| Crystal | Symmetry | System | Theory | Remark | Result |
|---|---|---|---|---|---|
| Ga1 Ge1 Ru2 | P4/mmm | - | DFT-r2SCAN | metallic, and in good metals electrons carry most of the heat | carrier thermal conductivity LσT at 300 K calculated with PBEsol 59 W/(m K); bulk modulus divided by modulus of rigidity 2.85; longitudinal acoustic velocity 5.61 km s⁻¹; shear wave velocity 2.74 km s⁻¹; Debye sound velocity v_D 3.08 km s⁻¹; Debye temperature 385 K; minimum lattice contribution to the thermal conductivity 1.1 W/(m K) |
| non-crystalline Si0.89Al0.11OxNy (N/(N+O) = 0.39) | - | - | r2SCAN+rVV10 | a learned potential made the glass; this method failed its lab check; its conductivities tend to be low | Allen-Feldman thermal conductivity at 100 K 0.464 W/(m K); Allen-Feldman thermal conductivity at 150 K 0.710 W/(m K); Allen-Feldman thermal conductivity at 200 K 0.894 W/(m K); Allen-Feldman thermal conductivity at 250 K 1.03 W/(m K); Allen-Feldman thermal conductivity at 400 K 1.28 W/(m K); Allen-Feldman thermal conductivity at 500 K 1.36 W/(m K) |
| alpha-MnTe2O5 | - | - | r2SCAN+U | - | ab-plane effective electron mass 1.2 m_0; conduction-band effective mass along c 0.29 m_0 |
| Ba1 Nd2 S5 Zn1 | I4/mcm | - | DFT-HSE06 | - | ε_∞ 6.12; index of refraction 2.47; birefringence 0.045; sub-bandgap reflectance 0.180; electronic part of the polarisability (α_el) 32.0 Å³ per formula unit |
| Ni3 Pt4 V2 | C2/m | - | DFT-r2SCAN | - | bare intraband plasma frequency ħω_p 3.42 eV; minimum Drude plasma frequency over polarization directions 2.87 eV; lowest plasmon frequency 23.55 eV; plasmonic quality factor −ε_1/ε_2 at 633 nm 0.09; total solar absorptance of an opaque surface 31 %; light transmittance τ_v of a 10 nm layer 7 % |
| La8 Rh1 Ru3 | Cm | - | DFT-r2SCAN | - | cell volume per atom 35 Å³/atom |
| Ag2 Ba1 S4 Ti1 | I222 | - | DFT-r2SCAN | - | average electronic dielectric constant 7.19 |
| Cd1 Mg1 Se2 | P-4m2 | cadmium vacancy | r2SCAN+rVV10 with HSE06 band edges | - | ZPL (e⁻ capture at q = -1) 0.97 eV; reorganization energy for electron capture by the q = -1 defect 0.52 eV; avg. phonon energy (e⁻ capture at q = -1) 23 meV; lower bound on the electron–phonon coupling strength (Huang–Rhys S) for electron capture at defect charge -1 22.4; classical barrier for nonradiative electron capture in the -1 charge state 0.10 eV; photoluminescence peak energy for radiative recombination of a conduction-band electron with the defect in charge state -1 0.45 eV |
| Ag3 C2 O6 | P-1 | - | DFT-HSE06 | - | largest unsigned sphere-projected magnetic moment among silver sites 0.36 Bohr magnetons |
| As2 Co2 Y1 | I4/mmm | - | DFT-r2SCAN | - | shear modulus 71.9 GPa; elastic modulus 182 GPa; Poisson's coefficient ν 0.27; calculated density 7.55 g/cc; bulk modulus (K) 131 GPa; universal anisotropy index A^U 0.13 |
| Au1 Sn2 Zn1 | R3m | - | DFT-r2SCAN | - | maximum ρλ over the transport axes 9.44 ×10⁻¹⁶ Ω m² |
| Au(111) on a MoO2(100) substrate | - | - | r2SCAN+rVV10 | - | W_sep 0.98 J/m^2; W_ad (capped at 2γ_metal) 0.98 J/m^2; θ_c 102 deg; interface distance d_int 2.23 Å |
| C4H12BrN | P4/nmm | - | r2SCAN+rVV10 shifted to the HSE06 gap | - | n_∞ 1.65; ε_∞ 2.72; n at 589 nm 1.67; birefringence in the long-wavelength limit 0.001; Δn(589 nm) 0.002; Abbe value 46 |
| Ir2 La2 Sn1 | Immm | - | DFT-r2SCAN | - | position of the reflectivity dip 580 nm; reflectivity at the dip wavelength 44 % |
| beta-GaAlO3 | - | - | DFT-r2SCAN | - | cell volume per atom 10 Å³/atom |
| SrY2Ga2 | P4/mbm | - | DFT-r2SCAN | - | electric field gradient V_zz at Y 6.50 ×10²¹ V/m²; EFG asymmetry parameter η at the Y site 0.10 |